Formula; Symmetry; System; Method; D(E) averaged from about 0.2 eV below to about 0.2 eV above EF [states/eV per atom]; Uniaxial normal stress (compression negative) [GPa]
ScSbSe; P4/nmm; +4.5% uniaxial strain along [001]; DFT-r2SCAN; 0.419; 3.831